DFT results

DFT-r2SCAN predicts that Sn(TeO3)2 [Pc] has a unit cell volume (18 atoms) of 287.6 Å³ and a volume per atom of 15.98 Å³.

DFT-PBEsol gives MgY2GeO6 [P4/mmm] a unit cell volume (Z = 1) of 106.9 Å³.

DFT-r2SCAN predicts that magnesium boron nitride (Mg3BN3) [P4/mmm] has a unit cell volume of 75.39 Å³ and a number of atoms in the cell of 7.

DFT-PBEsol predicts that TaNb3As4Se4 [C2] has a unit cell volume of 441.3 Å³ and a number of formula units Z of 2.

r2SCAN+rVV10 gives Ti2TaSe6 [C2/m] a unit cell volume of 408.2 Å³ and a number of atoms in the cell of 18.

DFT-PBEsol predicts that Li4FeAs2 [Immm] has a unit cell volume of 312.2 Å³ and a number of formula units Z of 2.

r2SCAN+D4 predicts that Mg2ZnO3 [P-3m1] has a unit cell volume of 112.3 Å³, a number of formula units Z of 2 and a volume per atom of 9.359 Å³.

WC predicts that CdInAsS [R3m] has a unit cell volume (hexagonal axes) of 322.8 Å³ and a number of formula units Z of 3.

DFT-PBEsol gives Ba9SrTi10O30 [P4] a unit cell volume of 628.5 Å³ and a number of atoms in the cell of 50.

PET-OMat-S (machine-learned potential) predicts that NaNbS2 [P-6m2] has a unit cell volume of 73.20 Å³ and a number of atoms in the cell of 4.

DFT-r2SCAN gives CdHgS2 [P3m1] a unit cell volume of 308.7 Å³ and a number of atoms in the cell of 12.

vdW-DF-cx predicts that ZrSe3 [P21/m] has a unit cell volume of 186.4 Å³ and a number of atoms in the cell of 8.